Rh₃S₈ (space group No. 148) by r²SCAN → B_0 108 GPa
Hg₃NbF₆ (space group No. 162) by r²SCAN+rVV10 → V_zz(Nb) -2.84 ×10²¹ V/m², niobium electric field gradient (EFG) asymmetry parameter 0.00, modulus of the niobium nuclear quadrupole coupling e²Qq/h 22.0 MHz, frequency of the uppermost Nb NQR line 3.67 MHz, V_zz(F) 3.49 ×10²¹ V/m², fluorine electric field gradient (EFG) asymmetry parameter 0.26
Ca₃SiAs₄ (space group No. 62) by r²SCAN → distance to the convex hull 90 meV atom⁻¹, cohesive energy 3.75 eV atom⁻¹, calculated density 3.85 g/cm3
SbBr3 (space group Pnma) by r²SCAN+rVV10 → ΔH_f -0.66 eV atom⁻¹ [experiment: SbBr3 (orthorhombic): formation enthalpy -259.4 kJ/mol (298 K)]
vertical BiOI/SnS heterostructure of monolayers by r²SCAN+rVV10 with HSE06 band edges → band offset CBM(BiOI) − CBM(SnS) -1.82 eV
La₂MoO₅ (space group No. 87) by r²SCAN+U → m_n* parallel to the (001) plane 11 m0, electron effective mass along c 0.94 m0
Y₃PdPt (space group No. 2) by r²SCAN → ΔH_f -0.87 eV atom⁻¹
UAs₂O₆ (space group No. 12) by r²SCAN+D3(BJ) (remark: doubtful) → average electron effective mass 6.40 m0
BaSrNi₂As₄ (space group No. 38) by r²SCAN → B_0 76 GPa
V6Zn2C (space group P-62m) by r²SCAN → unscreened Drude plasma energy 2.84 eV, minimum unscreened ħω_p over polarizations 2.20 eV, lowest plasmon energy 15.13 eV, opaque-surface solar absorptance α_sol 40 %, daylight transmission at 10 nm thickness 18 %, width of the hyperbolic region 0.00 eV
Y₂SiI₂ (space group No. 164) by r²SCAN+rVV10 → distance to the convex hull 0.0 meV atom⁻¹, cohesive energy 4.63 eV atom⁻¹, calculated density 4.71 g/cm3, ΔE_f with SOC -1.339 eV atom⁻¹
Ta₂O₅ (space group No. 59), -3% biaxial strain in the (001) plane by PBEsol (remark: doubtful) → isotropic average of the lattice thermal conductivity tensor at room temperature 4.686 W m⁻¹ K⁻¹, average lattice thermal conductivity of the isotopically pure crystal at room temperature 4.690 W m⁻¹ K⁻¹ [experiment: Ta2O5 (phase not stated): thermal conductivity 0.12 W/(m K) (cross-plane, 0.5-2.0 um sputtered film on silicon)]